Computed values

crystal & space group & method & result \\
\hline
CdO & Fm-3m & PBE+D3 & unit-cell volume 108.6 Å³; number of atoms in the cell 8 \\
MgBrAt & C2/m & r2SCAN+D4+SOC & cell volume V 395.7 Å³; number of formula units Z 4; volume per atom 32.98 Å³ \\
NbFeCo & Imma & DFT (r2SCAN) & unit cell volume (Z = 4) 161.5 Å³ \\
LuB3C3 & P63/mcm & DFT (r2SCAN) & cell volume 153.2 Å³; number of atoms in the cell 14; volume per atom 10.94 Å³ \\
α-cristobalite silica & - & DFT (PBE) & cell volume V 184.4 Å³; number of atoms in the cell 12 \\
gamma-indium(III) selenide & - & DFT (r2SCAN) & cell volume (30 atoms) 896.7 Å³; volume per atom 29.89 Å³ \\
V3B2 & P4/mbm & DFT (r2SCAN) & conventional cell volume 98.01 Å³; number of atoms in the cell 10; volume per atom 9.801 Å³ \\
magnetite (iron(II,III) oxide) & Fd$\bar{3}$m & revPBE & cell volume 604.8 Å³; number of formula units Z 8 \\
Sc$_{2}$ZnO$_{4}$ & R3m & PET-OMat-S (machine-learned potential) & unit cell volume (hexagonal axes) 264.6 Å³; number of atoms in the cell 21 \\
Mn$_{2}$FeCo & Immm & PET-OMat-S (machine-learned potential) & unit cell volume 89.36 Å³; number of atoms in the cell 8; volume per atom 11.17 Å³ \\
CdZnSe$_{2}$ & P$\bar{4}$m2 & PW91 & cell volume V 106.3 Å³; number of atoms in the cell 4 \\
Al$_{2}$PSb & R3m & DFT (PBEsol) & unit cell volume (hexagonal axes) 295.5 Å³; number of formula units Z 3; volume per atom 24.62 Å³ \\
Ta$_{2}$WMoSi$_{8}$ & Cmm2 & DFT (r2SCAN) & volume of the conventional unit cell (24 atoms) 335.0 Å³ \\
Ca3P2O8 & R-3m & MACE-MPA-0 (machine-learned potential) & unit-cell volume (hexagonal axes) 463.2 Å³; number of formula units Z 3; volume per atom 11.88 Å³ \\
TlSiTe3 & C2/m & r2SCAN+rVV10 & unit cell volume (Z = 4) 646.3 Å³ \\
Ga4PAsBi2 & Cm & PET-OMat-S (machine-learned potential) & volume of the unit cell 445.1 Å³; number of formula units Z 2; volume per atom 27.82 Å³ \\